First-principles data

We ran HSE06+D3(BJ) on Hf2Ta2TeS3Se4 (space group Cm) (remark: doubtful: it includes the strain energy of another functional's geometry) and found that its HfTaS2Se2–HfTaTe2Se2 mixing energy (P2/m endmembers as reference) is 7.076 meV/atom.